Task: estimate the r²SCAN result for the 99Ru Mössbauer parameters of ZnRu5Ta4 (P4/mmm, #123).
Answer: ⟨δ⟩ relative to Ru metal -0.11 mm/s

Q: What does r²SCAN give for the 99Ru Mössbauer parameters of Ru5V2ScB2 (Cmmm, #65)?
A: The ⟨δ⟩ relative to Ru metal is -0.07 mm/s.

Q: What does r²SCAN give for the 99Ru Mössbauer parameters of Ru12La2P7 (P-6, #174)?
A: The ⟨δ⟩ relative to Ru metal is -0.44 mm/s.

Task: estimate the r²SCAN result for the 99Ru Mössbauer parameters of CuRu4V3 (R-3m, #166).
Answer: ⟨δ⟩ relative to Ru metal -0.01 mm/s

Q: What does r²SCAN give for the 99Ru Mössbauer parameters of Ru3NiCr (P21/m, #11)?
A: The ⟨δ⟩ relative to Ru metal is 0.05 mm/s.

Q: What does r²SCAN give for the 99Ru Mössbauer parameters of Ru5TaY2Si2 (P4/mbm, #127)?
A: The ⟨δ⟩ relative to Ru metal is -0.27 mm/s.